First-principles data

| compound | space group | method | result |
|---|---|---|---|
| triclinic barium bismuth ruthenium oxide (Ba3Bi2RuO9) | P-1 | DFT (r2SCAN) | root-mean-square displacement of Ba along one axis at 0 K 0.040 Å; root-mean-square displacement of Bi along one axis at 0 K 0.030 Å; root-mean-square displacement of Ru along one axis at 0 K 0.031 Å; root-mean-square displacement of O along one axis at 0 K 0.069 Å |
| monoclinic gadolinium lutetium sulfide (GdLu3S6) | P21/m | DFT (r2SCAN) | root-mean-square displacement of Gd along one axis at 0 K 0.035 Å; root-mean-square displacement of Lu along one axis at 0 K 0.034 Å; root-mean-square displacement of S along one axis at 0 K 0.049 Å |